At the GGA-PBE level, MnCrAs2 [Pmc21] shows a total magnetic moment of 3.06 μB/formula unit.
According to r²SCAN, Hf2PdO6 [R-3m] has a total magnetic moment of 0.00 μB/formula unit.
At the r²SCAN level, In2N [P-4m2] shows a total magnetic moment of 0.00 μB/formula unit.
At the r2SCANh level, Sn4HfBe5Cu4Li6S20 [I-4] shows a total magnetic moment of 0.00 μB/formula unit.
At the r2SCAN+rVV10 level, AlH2AsO5 [Cc] shows a total magnetic moment of 0.00 μB/formula unit.
According to r2SCAN+U, NpMnZn2O6 [R-3] has a total magnetic moment of 6.0 μB/formula unit.
According to optB88-vdW, Cr5W [Cmmm] (remark: doubtful: the run may have ended in a false, metastable or unconverged electronic or spin state) has a total magnetic moment of 0.00 μB/formula unit.
According to r²SCAN, CoMnGe2 [P6/mmm] (remark: other calculations of this phase find no net moment) has a total magnetic moment of 1.97 μB/formula unit.
According to GGA-PBEsol, KNaRu3As3 [P4mm] has a total magnetic moment of 0.00 μB/formula unit.
At the r²SCAN level, D022 Pt3V (remark: other calculations of this phase find no net moment) shows a total magnetic moment of 1.05 μB/formula unit.
According to r2SCAN+rVV10, CdLiCsTe2 [Cccm] has a total magnetic moment of 0.00 μB/formula unit.
At the r2SCAN+U level, Fe2O5P [P4122] shows a total magnetic moment of 0.00 μB/formula unit.